Computed values

crystal  symmetry  theory  shortest Cu–F distance [Å]  shortest Ag–F distance [Å]  shortest Rb–F distance [Å]
tetragonal Rb₄AgCu₃F₁₂  I4/mmm, no. 139  r²SCAN  1.86  2.18  2.94